Calculated properties

In₃CuSb₂Te₂ (P-4m2), n-type carriers | r2SCAN+SOC (remark: The undoped crystal's own electrons and holes change the coefficient by 10 μV/K or more up to 10¹⁸ per cm³ at 600 K and up to 10¹⁹ at 900 K, and the second set's often at heavier doping and lower temperature too. Those values hang on the gap, and on giving electrons and holes the same relaxation time. r2SCAN usually makes a gap too narrow) | Seebeck coefficient at 900 K (doping 1e+18 per cm³) -116 μV/K | Seebeck coefficient at 900 K (doping 1e+19 per cm³) -157 μV/K | Seebeck coefficient at 900 K (doping 1e+20 per cm³) -135 μV/K